In(101)/Ta2O5(100) stack by r2SCAN+rVV10 (remark: this method failed a lab check: a work of adhesion's change between two substrates) => work of separation 0.510 J/m², work of adhesion (at most twice the metal's surface energy) 0.513 J/m², contact angle 90.4 degrees
Fm-3m Al(100)/P4132 Mo3Al2C(100) interface, fit 4 by r2SCAN+rVV10 => work of separation 3.64 J/m², shortest distance across 1.95 Å, contact potential 0.0584 eV
I41/amd Sn(110)/Cmcm Nb2B3(010) interface by r2SCAN+rVV10 => work of separation 2.92 J/m², shortest distance across 2.78 Å, contact potential 0.366 eV
I41/amd Sn(110)/Fm-3m MgO(100) interface, fit 2 by r2SCAN+rVV10 (remark: this method failed a lab check: work of separation) => work of separation 0.381 J/m²
Fm-3m HfC(100)/Pm-3m HoTl(100) interface by r2SCAN+rVV10 => work of separation 2.62 J/m², shortest distance across 2.40 Å, contact potential 0.64 eV
P63/mmc V2AlC(0001)/R-3m Y2C(0001) interface by r2SCAN+rVV10 => work of separation 3.09 J/m², shortest distance across 2.97 Å, contact potential 0.91 eV
P63/mmc InGaO3(0001)/Fm-3m PoO2(111) interface by r2SCAN+rVV10 => work of separation 1.33 J/m², shortest distance across 1.86 Å, interface dipole 2.01 eV
Pm-3m BaMoO3(110)/Fm-3m Li3Sb(110) interface by r2SCAN+rVV10 (remark: this method failed a lab check: work of separation) => work of separation 1.34 J/m²
Fm-3m CaF2(111)/P-3m1 HfSe2(0001) interface by r2SCAN+rVV10 => work of separation 0.296 J/m², shortest distance across 3.38 Å, interface dipole 0.258 eV
Fm-3m Rh(111)/P42/mnm MgTa2O6(101) interface by r2SCAN+rVV10 (remark: this method failed a lab check: work of separation) => work of separation 0.947 J/m²
Pm-3m TiIr3(100)/I41/amd Sn(100) interface by r2SCAN+rVV10 => work of separation 3.78 J/m², shortest distance across 2.64 Å, contact potential 1.11 eV
Im-3m Fe(100) on P4/nmm BiOCl(001) by r2SCAN+rVV10 (remark: this method failed a lab check: work of separation) => work of separation 0.539 J/m²
P42/mmc PtS(101)/Aea2 Si2CN4(100) interface by r2SCAN+rVV10 => work of separation 1.00 J/m², shortest distance across 1.68 Å, interface dipole -0.44 eV
P42/mnm RuO2(100)/Fm-3m Cu(100) interface, fit 4 by r2SCAN+rVV10 => work of separation 1.96 J/m², shortest distance across 1.94 Å, contact potential 1.17 eV
P6/mmm ScB2(0001)/4H SiC(0001)B interface, fit 3 by r2SCAN+rVV10 (remark: this method failed a lab check: work of separation) => work of separation 5.87 J/m²
Fm-3m ThP(100)/P63/mmc Li3As(10-11) interface by r2SCAN+rVV10 (remark: this method failed a lab check: work of separation) => work of separation 1.18 J/m²
P-62m SrAs(10-10)/R-3m B6P(10-11) interface by r2SCAN+rVV10 => work of separation 2.20 J/m², shortest distance across 2.17 Å, interface dipole -2.57 eV
Fm-3m Cu(111)/R-3 MnTiO3(0001) interface by r2SCAN+rVV10 (remark: this method failed a lab check: work of separation) => work of separation 1.09 J/m²
P42/n Nb3Si(110)/P21 Te2O5(001) interface by r2SCAN+rVV10 (remark: this method failed a lab check: work of separation) => work of separation 4.39 J/m²
P4/mmm BaNb4O6(100)/Fm-3m Au(100) interface, fit 2 by r2SCAN+rVV10 => work of separation 2.63 J/m², shortest distance across 2.67 Å, contact potential -1.92 eV
Pbca ZnAs(010)/P42/mnm MgF2(100) interface by r2SCAN+rVV10 => work of separation 0.58 J/m², shortest distance across 2.08 Å, interface dipole -0.32 eV
P-4m2 CdZnTe2(001) [zincblende (100)]/Pnnm RuAs2(101) interface by r2SCAN+rVV10 => work of separation 1.13 J/m², shortest distance across 2.37 Å, interface dipole -0.45 eV
F-43m AlP(110)/Ibam SiS2(010) interface by r2SCAN+rVV10 => work of separation 0.155 J/m², shortest distance across 3.61 Å, interface dipole 0.0762 eV
Fdd2 Sr3As4(010)/Fd-3m Si(100) interface by r2SCAN+rVV10 => work of separation 1.29 J/m², shortest distance across 2.37 Å, interface dipole -1.59 eV
P6422 TaSi2(10-10)/Im-3m Ta(110) interface by r2SCAN+rVV10 => work of separation 4.78 J/m², shortest distance across 2.49 Å, contact potential -0.460 eV
Fm-3m ZrO2(110)/C2/c Nb2O5(100) interface by r2SCAN+rVV10 => work of separation 2.15 J/m², shortest distance across 1.93 Å, interface dipole -2.77 eV
F-43m ZnS(110)/Ima2 Ca2Ga2O5(010) interface by r2SCAN+rVV10 => work of separation 1.28 J/m², shortest distance across 1.96 Å, interface dipole 0.70 eV
Pm-3m KMgF3(100)/I-42d CuInSe2(110) interface, fit 2 by r2SCAN+rVV10 => work of separation 0.334 J/m², shortest distance across 2.20 Å, interface dipole -0.612 eV
Pm-3m LaCd(111)/R-3c Al2O3(0001) interface by r2SCAN+rVV10 (remark: this method failed a lab check: work of separation) => work of separation 1.97 J/m²
Al(001) on In2O3(110) (bixbyite structure) by r2SCAN+rVV10 (remark: this method failed its lab check) => work of separation 1.73 J/m², work of adhesion (at most twice the metal's surface energy) 1.73 J/m², contact angle 63 degrees
P4/nmm BiOF(001)/P42/nmc HfO2(001) interface by r2SCAN+rVV10 => work of separation 0.940 J/m², shortest distance across 2.35 Å, interface dipole -1.71 eV
P4/mbm Ta3B2(111)/P42/mnm MnO2(100) interface by r2SCAN+rVV10 (remark: this method failed a lab check: work of separation) => work of separation 4.65 J/m²